Li$_{2}$MnSnBr$_{6}$ (R3) / r²SCAN+U+rVV10 / cell volume per atom 26 A^3/atom
YCu$_{5}$S$_{4}$ (Immm) / DFT (r2SCAN) / nearest-neighbour Cu–S distance 2.32 Å / nearest-neighbour Y–S distance 2.71 Å
RhPTe (P2$_{1}$3) / DFT (r2SCAN) (remark: without LO-TO splitting) / highest phonon wavenumber at q = 0 (without LO–TO splitting) 368 cm^-1
Co2NbGa (Fm-3m), (331) surface / DFT (r2SCAN) / work function Φ 4.5 eV
TaVSb$_{4}$ (Cm) / DFT (r2SCAN) / elastic stiffness C46 7.7 GPa
Rb3Br2Cl (Immm) / r²SCAN+rVV10 / occupation n_4p per Rb atom 6.0 / Rb 4p-band center vs. VBM (occupied states) -8.63 eV / occupation n_4p per Br atom 5.8 / Br 4p-band center vs. VBM (occupied states) -0.34 eV / occupation n_3p per Cl atom 5.8 / Cl 3p-band center vs. VBM (occupied states) -0.70 eV
Mn$_{4}$CoNi$_{3}$Ge$_{4}$ (Pm) / DFT (r2SCAN) / rigidity modulus 54 GPa / Young's modulus E 141 GPa
Co$_{2}$ZnGa (I4/mmm) / DFT (r2SCAN) / principal EFG component V$_{zz}$ at the Co site 0.00 ×10²¹ V/m² / principal EFG component V$_{zz}$ at the Zn site -0.55 ×10²¹ V/m² / zinc electric field gradient (EFG) asymmetry parameter 0.00 / absolute value of eQV_zz/h at the zinc nucleus 1.63 MHz / highest ν$_{NQR}$(Zn) 0.489 MHz / principal EFG component V$_{zz}$ at the Ga site -0.91 ×10²¹ V/m²
ScAu$_{8}$ (I4/mmm) / DFT (r2SCAN) / average QTAIM charge of Sc 1.76 e / average QTAIM charge of Au -0.22 e
ScGeSi (Cmcm) / r²SCAN+rVV10 / computed band gap 0.0 eV
Li$_{2}$Be$_{2}$PBi (P4mm) / PBEsol+D3 / computed minimum direct energy gap 0.639 eV
ScHf$_{5}$N$_{6}$ (C2/m) / DFT (r2SCAN) / real dielectric function ε$_{1}$(633 nm) -14 / ε$_{2}$ at 633 nm 1.3
PbB2O3F2 (P31m), at 300 K / DFT (r2SCAN) / median group velocity v$_{g}$ of the heat carriers in the most thermally resistive direction 2.2 km/s / median heat-carrier lifetime in the least thermally conductive direction 50 ps
I41/a AgTcO4(001) on Fd-3m Si(100) / r²SCAN+rVV10 with HSE06 band edges / valence band step from the substrate to the film -2.01 eV / conduction band step from the substrate to the film -0.613 eV
LaSiO$_{3}$F(10-12) (P-62c), terminated by F over SiO$_{2}$ / DFT (r2SCAN) / F surface-atom displacement along the outward normal, referenced to the slab center -0.12 Å
TiNb (Pm-3m) / hybrid DFT (HSE06) (remark: doubtful: it includes the strain energy of another functional's geometry) / ΔH$_{f}$ 0.2 eV per atom
LaYbS3 (Pnma), at 600 K / DFT (r2SCAN) / lattice component of thermal conductivity (κ$_{l}$) 0.84 W/mK / k$_{L}$ (no isotope scattering) 0.84 W/mK / lattice thermal conductivity including grain-boundary scattering (100 nm grains) 0.74 W/mK / phonon thermal diffusivity D$_{ph}$ 0.51 mm²/s / volumetric heat capacity at constant volume 1.65 MJ/(m³ K) / anharmonic phonon linewidth as a percentage of phonon frequency (weighted by heat capacity) 5.6
TaRhCo (P6$_{3}$/mmc) / rSCAN / computed band gap 0.0 eV
LaRu$_{2}$Ga$_{2}$C (P4/mmm) / DFT (r2SCAN) / cell volume per atom 16 A^3/atom
SrBeO$_{2}$(01-12) (P3$_{1}$21) / DFT (r2SCAN) / surface formation energy 1.0 J/m^2
ScZr2Ni3Al3 (Amm2) / DFT (r2SCAN) / optical reflectivity R at 450 nm 54 % / optical reflectivity R at 550 nm 59 % / optical reflectivity R at 633 nm 59 % / optical reflectivity R at 650 nm 59 %
NiBi2 (Fm-3m) / r²SCAN+rVV10 / net magnetization 0.0 μB per atom
Au3VS3Te (R3m) / DFT-PBEsol (remark: doubtful) / ⟨ε$_{∞}$⟩ 10.17 / orientationally averaged refractive index in the long-wavelength limit 3.189
SrPbMgO$_{2}$ICl (Cm) / hybrid DFT (HSE06) / computed minimum direct energy gap 4.043 eV